DFT results

Ta4VSi3 (I4/mcm) / r2SCAN / cell volume 484.2 Å³ / number of atoms in the cell 32
TaNbP$_2$ (Imm2) / r2SCAN / unit cell volume 126.8 Å³ / number of formula units Z 2 / volume per atom 15.85 Å³
Cs$_3$AuGe$_4$ (Pmmn) / r2SCAN / unit-cell volume (16 atoms) 588.0 Å³
V$_5$RhIn$_2$ (P$\bar{4}$m2) / PET-OMat-S (machine-learned potential) / unit cell volume (8 atoms) 123.0 Å³
NaCuCd$_4$In$_2$S$_8$ (Amm2) / WC / unit-cell volume (32 atoms) 766.6 Å³ / volume per atom 23.96 Å³
Mg$_4$MnCd$_3$S$_4$Te$_4$ (Cm) / r2SCAN / volume of the conventional unit cell 908.2 Å³ / number of formula units Z 2
AgCdGaTe3 (C2221) / r²SCAN+rVV10 / cell volume (24 atoms) 757.2 Å³ / volume per atom 31.55 Å³
La$_2$IrIn$_8$ (P4/mmm) / PBEsol / conventional cell volume (11 atoms) 269.2 Å³
Y$_4$Mo$_4$O$_{11}$ (Pbam) / r²SCAN+U / unit cell volume (76 atoms) 1000 Å³ / volume per atom 13.16 Å³
FeCo3 (Pm-3m) / r²SCAN+rVV10 / cell volume 43.78 Å³ / number of formula units Z 1
Fe3SSe2 (P4/nmm) / rev-vdW-DF2 / conventional cell volume (12 atoms) 208.4 Å³
full-Heusler Fe$_2$TiGe (Fm$\bar{3}$m) / r2SCAN / volume of the conventional unit cell (16 atoms) 188.3 Å³
MgCu$_2$SiSe$_3$Te (Cm) / HSEsol+SOC / volume of the conventional unit cell 365.8 Å³ / number of atoms in the cell 16
NbTa$_2$TiO$_8$ (P$\bar{1}$) / PBEsol / volume of the unit cell (Z = 1) 136.8 Å³
CsLiHg$_2$S$_3$ (R3m) / r²SCAN+rVV10 / unit cell volume (hexagonal axes, Z = 3) 540.8 Å³
Ti$_3$NbNi$_2$ (Fmm2) / PBEsol / conventional cell volume 348.2 Å³ / number of atoms in the cell 24
InAm$_2$NbO$_7$ (Imma) / r2SCAN / unit cell volume 594.0 Å³ / number of atoms in the cell 44
TaNb$_3$O$_{10}$ (Cm) / LDA / cell volume 378.4 Å³ / number of atoms in the cell 28
ZnI$_2$ (Fdd2) / r²SCAN+rVV10 / unit cell volume (Z = 24) 2942 Å³
ZnInAsTe (R3m) / r²SCAN+rVV10 / unit cell volume (hexagonal axes, Z = 3) 338.2 Å³
CrFe4 (Fmmm) / r2SCAN / cell volume 230.8 Å³ / number of atoms in the cell 20
NaBaHfSbO$_6$ (P2$_1$/m) / HSE06 / volume of the unit cell (20 atoms) 266.0 Å³
Ca$_3$NiCu (P2$_1$/m) / r2SCAN / cell volume 257.4 Å³ / number of formula units Z 2
Hg$_3$Nb$_2$(SO$_4$)F$_{10}$ (Fdd2) / r²SCAN+rVV10 / cell volume V (Z = 8) 2490 Å³